With r²SCAN+rVV10, we obtain for Al2SiTe (No. 122) a vibrational free energy F_vib at T = 50 K of 43 meV/atom, a vibrational free energy F_vib at T = 100 K of 40 meV/atom, a vibrational free energy F_vib at T = 200 K of 24 meV/atom, a vibrational free energy F_vib at T = 298 K of -1 meV/atom, a vibrational free energy F_vib at T = 600 K of -118 meV/atom and a vibrational free energy F_vib at T = 1000 K of -331 meV/atom.
With r²SCAN, we obtain for BaAg5 (P6/mmm) a vibrational free energy F_vib at T = 50 K of 15 meV/atom, a vibrational free energy F_vib at T = 100 K of 7 meV/atom, a vibrational free energy F_vib at T = 200 K of -25 meV/atom, a vibrational free energy F_vib at T = 298 K of -69 meV/atom, a vibrational free energy F_vib at T = 600 K of -249 meV/atom and a vibrational free energy F_vib at T = 1000 K of -547 meV/atom.
With r²SCAN, we obtain for delafossite YCuO2 (No. 166) a vibrational free energy F_vib at T = 50 K of 56 meV/atom, a vibrational free energy F_vib at T = 100 K of 53 meV/atom, a vibrational free energy F_vib at T = 200 K of 40 meV/atom, a vibrational free energy F_vib at T = 298 K of 19 meV/atom, a vibrational free energy F_vib at T = 600 K of -84 meV/atom and a vibrational free energy F_vib at T = 1000 K of -277 meV/atom.
With r²SCAN, we obtain for lanthanum yttrium sulfide (LaYS3) (No. 62) a vibrational free energy F_vib at T = 50 K of 34 meV/atom, a vibrational free energy F_vib at T = 100 K of 31 meV/atom, a vibrational free energy F_vib at T = 200 K of 14 meV/atom, a vibrational free energy F_vib at T = 298 K of -14 meV/atom, a vibrational free energy F_vib at T = 600 K of -140 meV/atom and a vibrational free energy F_vib at T = 1000 K of -368 meV/atom.
Calculations on tantalum pentoxide (Ta2O5) (No. 12) with r²SCAN+rVV10 yield a vibrational free energy F_vib at T = 50 K of 68 meV/atom, a vibrational free energy F_vib at T = 100 K of 66 meV/atom, a vibrational free energy F_vib at T = 200 K of 56 meV/atom, a vibrational free energy F_vib at T = 298 K of 39 meV/atom, a vibrational free energy F_vib at T = 600 K of -50 meV/atom and a vibrational free energy F_vib at T = 1000 K of -223 meV/atom.
With r²SCAN, we obtain for orthorhombic arsenic pentoxide a vibrational free energy F_vib at T = 50 K of 84 meV/atom, a vibrational free energy F_vib at T = 100 K of 83 meV/atom, a vibrational free energy F_vib at T = 200 K of 76 meV/atom, a vibrational free energy F_vib at T = 298 K of 64 meV/atom, a vibrational free energy F_vib at T = 600 K of -8 meV/atom and a vibrational free energy F_vib at T = 1000 K of -155 meV/atom.
With r²SCAN+rVV10, we obtain for NaLuCl4 (No. 60) a vibrational free energy F_vib at T = 50 K of 27 meV/atom, a vibrational free energy F_vib at T = 100 K of 22 meV/atom, a vibrational free energy F_vib at T = 200 K of -1 meV/atom, a vibrational free energy F_vib at T = 298 K of -35 meV/atom, a vibrational free energy F_vib at T = 600 K of -182 meV/atom and a vibrational free energy F_vib at T = 1000 K of -436 meV/atom.
With r²SCAN+rVV10, we obtain for Rb3BAs2 (No. 15) a vibrational free energy F_vib at T = 50 K of 29 meV/atom, a vibrational free energy F_vib at T = 100 K of 20 meV/atom, a vibrational free energy F_vib at T = 200 K of -11 meV/atom, a vibrational free energy F_vib at T = 298 K of -52 meV/atom, a vibrational free energy F_vib at T = 600 K of -220 meV/atom and a vibrational free energy F_vib at T = 1000 K of -502 meV/atom.
Calculations on CaBi2FeO6 (No. 146) with r²SCAN+U yield a vibrational free energy F_vib at T = 50 K of 51 meV/atom, a vibrational free energy F_vib at T = 100 K of 48 meV/atom, a vibrational free energy F_vib at T = 200 K of 36 meV/atom, a vibrational free energy F_vib at T = 298 K of 15 meV/atom, a vibrational free energy F_vib at T = 600 K of -89 meV/atom and a vibrational free energy F_vib at T = 1000 K of -284 meV/atom.
Calculations on phase III sodium sulfate with r²SCAN yield a vibrational free energy F_vib at T = 50 K of 80 meV/atom, a vibrational free energy F_vib at T = 100 K of 78 meV/atom, a vibrational free energy F_vib at T = 200 K of 66 meV/atom, a vibrational free energy F_vib at T = 298 K of 47 meV/atom, a vibrational free energy F_vib at T = 600 K of -44 meV/atom and a vibrational free energy F_vib at T = 1000 K of -217 meV/atom.
Calculations on Al2Sn(BO3)2F2 (No. 141) with r²SCAN yield a vibrational free energy F_vib at T = 50 K of 98 meV/atom, a vibrational free energy F_vib at T = 100 K of 97 meV/atom, a vibrational free energy F_vib at T = 200 K of 91 meV/atom, a vibrational free energy F_vib at T = 298 K of 79 meV/atom, a vibrational free energy F_vib at T = 600 K of 12 meV/atom and a vibrational free energy F_vib at T = 1000 K of -127 meV/atom.
Calculations on genthelvite (Zn4Be3Si3O12S) with r²SCAN yield a vibrational free energy F_vib at T = 50 K of 91 meV/atom, a vibrational free energy F_vib at T = 100 K of 90 meV/atom, a vibrational free energy F_vib at T = 200 K of 83 meV/atom, a vibrational free energy F_vib at T = 298 K of 71 meV/atom, a vibrational free energy F_vib at T = 600 K of 2 meV/atom and a vibrational free energy F_vib at T = 1000 K of -141 meV/atom.